DFT results

AlAs in P4₂/mnm, No. 136 was studied in r²SCAN, where its unit-cell volume (8 atoms) equals 191.5 Å³ and its volume per atom equals 23.94 Å³.
grumiplucite (Bi2HgS4) in C2/m was studied in r²SCAN, where its unit-cell volume (28 atoms) equals 734.7 Å³.
ULi₃O₃N in C2/m, No. 12 was studied in r²SCAN, where its unit-cell volume equals 359.4 Å³, its number of atoms in the cell equals 32 and its volume per atom equals 11.23 Å³.
Co₂K₃Se₃F in Amm2, No. 38 was studied in r²SCAN+rVV10, where its unit-cell volume (18 atoms) equals 483.5 Å³ and its volume per atom equals 26.86 Å³.
HfCuAg3Zn in R3m was studied in HSE06, where its unit-cell volume (hexagonal axes, Z = 3) equals 310.1 Å³.
Within PET-MAD-S 1.6+D3(BJ) (machine-learned potential), TiAg₂F₆ in P-31m, No. 162 is found to have a unit-cell volume of 127.7 Å³, a number of atoms in the cell of 9 and a volume per atom of 14.18 Å³.
LiYBaSe₃ in P2₁/m, No. 11 was studied in PET-OMAD-S (machine-learned potential), where its unit-cell volume equals 322.4 Å³ and its number of formula units Z equals 2.
AlNa₃P₂ in Ibam, No. 72 was studied in GGA-PBEsol, where its unit-cell volume equals 532.9 Å³ and its number of formula units Z equals 4.
Within r²SCAN, Sc in Fm-3m, No. 225 is found to have a unit-cell volume (4 atoms) of 100.6 Å³ and a volume per atom of 25.16 Å³.
Within r²SCAN+rVV10, chalcopyrite InAgSe₂ in I-42d, No. 122 is found to have a unit-cell volume (Z = 4) of 441.6 Å³ and a volume per atom of 27.60 Å³.
Sr₂NaO₆I in Fm-3m, No. 225 was studied in MACE-MPA-0 (machine-learned potential), where its unit-cell volume (40 atoms) equals 554.9 Å³.
PtRh₃ in I4/mmm, No. 139 was studied in PET-MAD-S 1.6 (machine-learned potential), where its unit-cell volume (8 atoms) equals 113.2 Å³.
Within r²SCAN, CoMn₃V₂ in P4/mmm, No. 123 is found to have a unit-cell volume of 75.84 Å³ and a number of formula units Z of 1.
Within PET-OMat-S (machine-learned potential), Al₅RuCuCo₂Pt in Cm, No. 8 is found to have a unit-cell volume (20 atoms) of 283.5 Å³ and a volume per atom of 14.18 Å³.
Within MACE-MPA-0+D3(BJ) (machine-learned potential), HfZrTi2O8 in Pm is found to have a unit-cell volume (12 atoms) of 230.4 Å³ and a volume per atom of 19.20 Å³.
WVN₃ in Pmc2₁, No. 26 was studied in r²SCAN, where its unit-cell volume equals 387.2 Å³ and its number of formula units Z equals 8.
AlMo₂Nb in P4/mmm, No. 123 was studied in HSE06, where its unit-cell volume equals 63.12 Å³ and its number of formula units Z equals 1.
Within PET-OMat-S (machine-learned potential), VScO₄ in P2/c, No. 13 is found to have a unit-cell volume of 130.9 Å³, a number of formula units Z of 2 and a volume per atom of 10.91 Å³.
Al₃Pt₅ in Pbam, No. 55 was studied in HSE06, where its unit-cell volume equals 231.3 Å³ and its number of formula units Z equals 2.
Within r²SCAN, TiMgSrO₄ in P2/c, No. 13 is found to have a unit-cell volume of 183.0 Å³ and a number of formula units Z of 2.
ReW₂ in Fmmm, No. 69 was studied in EAM (force field), where its unit-cell volume (Z = 4) equals 178.3 Å³.
Within r²SCAN, MgHf3N4 in R-3m is found to have a unit-cell volume (hexagonal axes) of 273.4 Å³ and a number of atoms in the cell of 24.
Within r²SCAN, Pd₉MnTa₂ in P4/mmm, No. 123 is found to have a unit-cell volume of 181.7 Å³ and a number of formula units Z of 1.
GaCuO₂ in P-4m2, No. 115 was studied in r²SCAN, where its unit-cell volume (4 atoms) equals 46.80 Å³ and its volume per atom equals 11.70 Å³.
Within r²SCAN, Ga₃Ir₂La in Cmcm, No. 63 is found to have a unit-cell volume of 438.7 Å³ and a number of atoms in the cell of 24.
Within r²SCAN, HfTe in P63mc is found to have a unit-cell volume (Z = 2) of 111.0 Å³ and a volume per atom of 27.75 Å³.
IrBaTe₃ in Cmcm, No. 63 was studied in r²SCAN, where its unit-cell volume equals 591.6 Å³, its number of formula units Z equals 4 and its volume per atom equals 29.58 Å³.
Within EAM (force field), Al₄Ni in R-3m, No. 166 (remark: doubtful: it relaxed to a cell whose proportions differ from the given one's by over 8%) is found to have a unit-cell volume (hexagonal axes, Z = 3) of 234.3 Å³.
Within LDA, Sc2Zn in I4/mmm is found to have a unit-cell volume of 115.8 Å³ and a number of formula units Z of 2.
Within PET-MAD-S 1.6 (machine-learned potential), Ni₂LaSi₂ in P4/nmm, No. 129 is found to have a unit-cell volume of 160.1 Å³, a number of atoms in the cell of 10 and a volume per atom of 16.01 Å³.
SnGe₄ in R-3m, No. 166 was studied in r²SCAN, where its unit-cell volume (hexagonal axes) equals 757.3 Å³ and its number of atoms in the cell equals 30.
AgCuNiF6 in P-1 was studied in r²SCAN+U, where its unit-cell volume equals 226.3 Å³, its number of atoms in the cell equals 18 and its volume per atom equals 12.57 Å³.